Formula & Symmetry & System & Method & Remark & Result & expt. \\
\hline
C$_{18}$H$_{18}$Br$_2$O$_{10}$ & P$\bar{1}$, no. 2 & - & r²SCAN+rVV10 & - & H–O nearest-neighbor distance 0.98 Å; C–H nearest-neighbor distance 1.08 Å; C–O nearest-neighbor distance 1.26 Å; nearest-neighbour spacing d(C–C) 1.37 Å; C–Br nearest-neighbor distance 1.90 Å & - \\
Ga$_3$Zn$_4$CuLa$_2$ & P$\bar{4}$m2, no. 115 & - & r²SCAN & - & Zn–Ga nearest-neighbor distance 2.49 Å; Cu–Zn nearest-neighbor distance 2.51 Å; La–Ga nearest-neighbor distance 3.27 Å & - \\
B2 CuY & - & - & r²SCAN & - & bare Drude plasma energy 5.35 eV; lowest bulk plasmon energy 10.34 eV; plasmonic figure of merit −ε′/ε″ at 633 nm 0.61; opaque-surface solar absorptance α$_{sol}$ 38 %; VLT (10 nm film) 51 %; mean interband ε″ (800–2500 nm) 29 & - \\
Hg$_{0.4375}$Mg$_{0.5625}$S$_{0.4375}$Te$_{0.5625}$/GaSb heterojunction on GaSb(110) & - & - & HSE06 + SOC & this method failed a lab check: barrier for electrons & electron barrier from Hg$_{0.4375}$Mg$_{0.5625}$S$_{0.4375}$Te$_{0.5625}$ into GaSb 0.302 eV & - \\
AlLa$_2$SrN & P4/mmm, no. 123 & - & r²SCAN+rVV10 & - & enthalpy of formation -0.78 eV atom⁻¹ & - \\
C$_{24}$H$_{20}$N$_4$O$_4$ & P$\bar{1}$, no. 2 & - & r²SCAN+rVV10 & - & enthalpy of formation -0.18 eV atom⁻¹ & - \\
ordered K$_{0.5}$Li$_{0.5}$Se & I$\bar{4}$2d, no. 122 & - & r²SCAN+rVV10 & - & ε$_1$ at 633 nm 0.20; Im(ε) at 633 nm 0.36 & - \\
Sn$_2$Ca$_6$Ge & P$\bar{6}$2m, no. 189 & evaluated at temperature T = 300 K & r²SCAN & - & lattice contribution to the thermal conductivity parallel to a 1.3 W/mK; lattice thermal conductivity along the b axis 1.3 W/mK; lattice thermal conductivity along the c axis 1.5 W/mK & - \\
CaZnOSe & P63mc & - & r²SCAN shifted to the HSE06 gap & - & absorption threshold for vertical transitions at α = 1 μm⁻¹ 3.28 eV; calculated energy difference ΔE (absorption onset minus band gap) 0.04 eV; absorption threshold for vertical transitions at α = 10 μm⁻¹ 4.24 eV; absorption coefficient at 589 nm from direct transitions 0.00 per μm; ideal solar cell efficiency for a 0.5 μm thick absorber with direct absorption only 2.3 % & - \\
ordered Zr$_{0.75}$Ti$_{0.25}$O$_2$ (100) & I$\bar{4}$2m, no. 121 & - & r²SCAN & - & γ$_{surf}$ 1.51 J m⁻² & - \\
SrCu4Al8 & I4/mmm & - & r²SCAN & - & elastic constant C$_{11}$ 195 GPa; elastic constant C$_{12}$ 55.1 GPa; elastic constant C$_{13}$ 48.3 GPa; elastic constant C$_{33}$ 208 GPa; elastic constant C$_{44}$ 71.3 GPa; elastic constant C$_{66}$ 71.8 GPa & - \\
In0.9375Ga0.0625P/AlAs0.8125P0.1875 on GaAs(001) & - & - & HSE06 + SOC & - & electron barrier from In$_{0.9375}$Ga$_{0.0625}$P into AlAs$_{0.8125}$P$_{0.1875}$ 0.213 eV; hole barrier from In$_{0.9375}$Ga$_{0.0625}$P into AlAs$_{0.8125}$P$_{0.1875}$ 0.292 eV; calculated E$_g$(In$_{0.9375}$Ga$_{0.0625}$P) 1.454 eV; calculated E$_g$(AlAs$_{0.8125}$P$_{0.1875}$) 1.959 eV & - \\
TaS3 & P21/m & - & r²SCAN+rVV10 & - & elastic shear modulus 33.0 GPa; modulus of elasticity 82.3 GPa; ν 0.25; volumetric mass density 6.14 g/cm³; bulk modulus 41.9 GPa; universal anisotropy index (5G_V/G$_R$ + K$_V$/K$_R$ − 6) 5.0 & TaS3 (monoclinic, P21/m): density 6.2 g/cm³ (X-ray diffraction); TaS3 (orthorhombic, C2221): Young's modulus 350 GPa (298 K, along chain axis, vibrating reed) \\
V6O7F5 & P1 & - & r²SCAN+U shifted to the HSE06 gap & - & RI (long-wavelength limit) 2.30; high-frequency dielectric constant 5.30; refractive index n (λ = 589 nm) 2.85; Δn(λ → ∞) 0.373; birefringence (λ = 589 nm) 1.288; absorption threshold for vertical transitions at α = 1 μm⁻¹ 1.93 eV & - \\
FePSe & P2$_1$/c, no. 14 & - & r²SCAN & - & energy separation to the next conduction band 0.60 eV & - \\
non-crystalline Al$_{40}$O$_{60}$ & - & - & r²SCAN+rVV10 & a learned potential made the glass; this method failed its lab check; its conductivities tend to be low & k$_{AF}$ (T = 300 K) 1.55 W/mK; thermal diffusivity κ/(ρc) at 300 K 0.631 mm²/s & - \\
Pt9ZnGa2 & P4/mmm & - & r²SCAN & - & total DOS at the Fermi energy calculated with SOC 0.76 per eV per atom & - \\
CrInMgO$_4$ & P4$_1$22, no. 91 & evaluated at temperature T = 300 K & r²SCAN+U & - & median mean free path (MFP) of heat-conducting phonons 150 nm; median group velocity v$_g$ of the heat carriers 3.7 km/s; τ$_{median}$ of heat-conducting phonons 36 ps & - \\
CsRbCoI4 & P21/m & - & r²SCAN+U+rVV10 & - & enthalpy of formation -1.16 eV atom⁻¹ & - \\
Co$_2$Y$_2$GeSiC & Cm, no. 8 & - & r²SCAN & - & total magnetic moment per atom 0.00 μ_B/atom & - \\
Y2CuZn7 & P-4m2 & - & r²SCAN & - & mean atomic volume 17.4 Å³ per atom & - \\
RbHo2Cu3S5 & Cmcm & - & r²SCAN & - & B/G 1.68; longitudinal wave velocity 4.36 km/s; transverse speed of sound 2.51 km/s; average sound velocity 2.79 km/s; Debye temp. 304 K; minimum lattice thermal conductivity 0.70 W/mK & - \\
RhMnAs$_2$ & Pmn2$_1$, no. 31 & - & r²SCAN & - & enthalpy of formation -0.46 eV atom⁻¹ & - \\
Cr$_5$B$_6$ & Cmmm, no. 65 & - & r²SCAN & - & enthalpy of formation -0.39 eV atom⁻¹ & - \\
Mo$_{15}$Sn$_2$S$_{19}$ & P6$_3$/m, no. 176 & Mössbauer signal from 119Sn nuclei & r²SCAN & - & isomer shift (IS) at the Sn site relative to CaSnO$_3$ or SnO$_2$ 3.70 mm/s; quadrupolar splitting for Sn 1.26 mm/s; V$_{zz}$(Sn) -15.2 ×10²¹ V/m²; EFG asymmetry parameter η at the Sn site 0.00 & - \\
PtHg$_2$K$_2$Cl$_8$ & C2/m, no. 12 & - & r²SCAN+rVV10 & - & effective mass of electrons at an angle of 4° to the normal of the (100) plane 0.47 m₀; electron effective mass along b 1.1 m₀; electron mass 4° off the c-axis 1.9 m₀ & - \\
ZrSc$_2$ & R32, no. 155 & - & r²SCAN & - & bandwidth of the spin-wave dispersion 262 meV & - \\
Fe2Ir3 & R-3m & - & r²SCAN & - & electron occupation of the 3d subshell per iron atom 6.6; occupied Fe 3d band centre relative to E$_F$ -3.21 eV; electron occupation of the 5d subshell per iridium atom 8.0; occupied Ir 5d band centre relative to E$_F$ -3.63 eV & - \\
ordered W$_{0.5}$Mo$_{0.5}$O$_3$ & - & 2D form & GGA-PBEsol & - & enthalpy of formation -2.04 eV atom⁻¹ & - \\
Ta2Nb3Ru & Cmmm & - & r²SCAN & - & optical reflectivity R at 450 nm 58 %; optical reflectivity R at 550 nm 61 %; optical reflectivity R at 633 nm 63 %; optical reflectivity R at 650 nm 63 % & - \\
MgNb2Se4 & C2/m & - & r²SCAN & - & electron occupation of the 4d subshell per niobium atom 4.1; occupied Nb 4d band centre relative to E$_F$ -2.61 eV; electron occupation of the 4p subshell per selenium atom 4.6; occupied Se 4p band centre relative to E$_F$ -3.50 eV & - \\
RhCa$_2$N$_2$ & I4/mmm, no. 139 & point defect H$_{i}^{×}$, cell size N$_{atoms}$ = 25 & TM & - & D(E) averaged from about 0.4 eV below to about 0.4 eV above E$_F$ 0.634 states/eV per atom & - \\